[r²SCAN + spin-orbit coupling] Bi₄GeSe₇ (P3̄m1), electrons in the conduction band (remark: The undoped crystal's own electrons and holes change the coefficient by 10 μV/K or more up to 10¹⁸ per cm³ at 300 K, up to 10¹⁹ at 600 K and up to 10¹⁹ at 900 K, and the second set's often at heavier doping and lower temperature too. Those values hang on the gap, and on giving electrons and holes the same relaxation time. r2SCAN usually makes a gap too narrow. HSE06 gives these bands a gap of 0.23 eV): maximum S²σ/τ at 300 K = 1.7 ×10¹⁰ W/(m K² s), maximum S²σ/τ at 600 K = 4.6 ×10¹⁰ W/(m K² s)
[r²SCAN + spin-orbit coupling] LaPtSbO6 (P312), electrons: maximum S²σ/τ at 300 K = 15 ×10¹⁰ W/(m K² s), maximum S²σ/τ at 600 K = 26 ×10¹⁰ W/(m K² s), maximum S²σ/τ at 900 K = 28 ×10¹⁰ W/(m K² s)
[HSE06 + spin-orbit coupling] PbP₇ (P2₁/c), p-type transport: maximum S²σ/τ at 300 K = 6.7 ×10¹⁰ W/(m K² s), maximum S²σ/τ at 600 K = 19 ×10¹⁰ W/(m K² s), maximum S²σ/τ at 900 K = 29 ×10¹⁰ W/(m K² s)
[r²SCAN + spin-orbit coupling] Zn₂VO₃(PO₄) (Cm), p-type transport: maximum S²σ/τ at 300 K = 6.6 ×10¹⁰ W/(m K² s), maximum S²σ/τ at 600 K = 15 ×10¹⁰ W/(m K² s), maximum S²σ/τ at 900 K = 22 ×10¹⁰ W/(m K² s)
[HSE06 + spin-orbit coupling] potassium yttrium pentafluoride (K₂YF₅) (Pnma), p-type transport (remark: The holes are so heavy that they may hop rather than move in bands, which the calculation assumes): maximum S²σ/τ at 300 K = 4.7 ×10¹⁰ W/(m K² s), maximum S²σ/τ at 600 K = 4.3 ×10¹⁰ W/(m K² s), maximum S²σ/τ at 900 K = 4.1 ×10¹⁰ W/(m K² s)
[r²SCAN + spin-orbit coupling] rhombohedral calcium uranate, p-type transport: maximum S²σ/τ at 300 K = 32 ×10¹⁰ W/(m K² s), maximum S²σ/τ at 600 K = 35 ×10¹⁰ W/(m K² s), maximum S²σ/τ at 900 K = 33 ×10¹⁰ W/(m K² s)
[r²SCAN + spin-orbit coupling] scandium niobate (ScNbO₄) (C2/m), electrons in the conduction band: maximum S²σ/τ at 300 K = 5.0 ×10¹⁰ W/(m K² s), maximum S²σ/τ at 600 K = 14 ×10¹⁰ W/(m K² s), maximum S²σ/τ at 900 K = 22 ×10¹⁰ W/(m K² s)
[HSE06 + spin-orbit coupling] BiIrTe (P2₁3), p-type transport: maximum S²σ/τ at 300 K = 14 ×10¹⁰ W/(m K² s), maximum S²σ/τ at 600 K = 40 ×10¹⁰ W/(m K² s), maximum S²σ/τ at 900 K = 59 ×10¹⁰ W/(m K² s)
[HSE06 + spin-orbit coupling] calcium monophosphide (CaP) (P6̄2m), p-type transport: maximum S²σ/τ at 300 K = 5.7 ×10¹⁰ W/(m K² s), maximum S²σ/τ at 600 K = 16 ×10¹⁰ W/(m K² s), maximum S²σ/τ at 900 K = 28 ×10¹⁰ W/(m K² s)
[r²SCAN + spin-orbit coupling] ZrMo2O8 (C2/m), electrons: maximum S²σ/τ at 300 K = 8.3 ×10¹⁰ W/(m K² s), maximum S²σ/τ at 600 K = 26 ×10¹⁰ W/(m K² s), maximum S²σ/τ at 900 K = 40 ×10¹⁰ W/(m K² s)
[HSE06 + spin-orbit coupling] BeGeSb₂ (I4̄2d), p-type transport: peak relaxation-time-normalized power factor at 600 K with S at least 100 μV K⁻¹ in absolute value = 14 ×10¹⁰ W/(m K² s), peak relaxation-time-normalized power factor at 900 K with S at least 100 μV K⁻¹ in absolute value = 32 ×10¹⁰ W/(m K² s)
[r²SCAN + spin-orbit coupling] PtSnSe (Pca21), electrons (remark: The undoped crystal's own electrons and holes change the coefficient by 10 μV/K or more up to 10¹⁸ per cm³ at 600 K and up to 10¹⁹ at 900 K, and the second set's often at heavier doping and lower temperature too. Those values hang on the gap, and on giving electrons and holes the same relaxation time. r2SCAN usually makes a gap too narrow. HSE06 gives these bands a gap of 0.67 eV): maximum S²σ/τ at 300 K = 8.3 ×10¹⁰ W/(m K² s), maximum S²σ/τ at 600 K = 28 ×10¹⁰ W/(m K² s), maximum S²σ/τ at 900 K = 55 ×10¹⁰ W/(m K² s)
[r²SCAN + spin-orbit coupling] YGaF₆ (Fm3̄m), electrons in the conduction band: maximum S²σ/τ at 300 K = 3.3 ×10¹⁰ W/(m K² s), maximum S²σ/τ at 600 K = 9.0 ×10¹⁰ W/(m K² s), maximum S²σ/τ at 900 K = 16 ×10¹⁰ W/(m K² s)
[HSE06 + spin-orbit coupling] chalcopyrite ZnSnN2 (I-42d), electrons: maximum S²σ/τ at 300 K = 1.3 ×10¹⁰ W/(m K² s), maximum S²σ/τ at 600 K = 3.6 ×10¹⁰ W/(m K² s), maximum S²σ/τ at 900 K = 6.5 ×10¹⁰ W/(m K² s)
[HSE06 + spin-orbit coupling] Li₂Si (R3̄m), electrons in the conduction band: maximum S²σ/τ at 300 K = 0.24 ×10¹⁰ W/(m K² s), maximum S²σ/τ at 600 K = 0.99 ×10¹⁰ W/(m K² s), maximum S²σ/τ at 900 K = 2.1 ×10¹⁰ W/(m K² s)
[r²SCAN + spin-orbit coupling] HoAgSn (P6₃mc), p-type transport (remark: The undoped crystal's own electrons and holes change the coefficient by 10 μV/K or more up to 10²⁰ per cm³ at 300 K, up to 10²⁰ at 600 K and up to 10²¹ at 900 K, and the second set's often at heavier doping and lower temperature too. Those values, of which some even have their sign reversed, hang on the overlap, and on giving electrons and holes the same relaxation time. r2SCAN can close a real gap. In the DFT code and without spin-orbit coupling, HSE06 gives these bands no gap): maximum S²σ/τ at 300 K = 0.38 ×10¹⁰ W/(m K² s), maximum S²σ/τ at 600 K = 1.3 ×10¹⁰ W/(m K² s), maximum S²σ/τ at 900 K = 2.2 ×10¹⁰ W/(m K² s)